DFT results

r2SCAN run on monoclinic manganese tin germanide Mn16SnGe (#12), +1.2% [010] uniaxial strain finished: longest distance from Ge to its first shell of neighbours = 2.640 Å, mean transverse strain = -0.394 %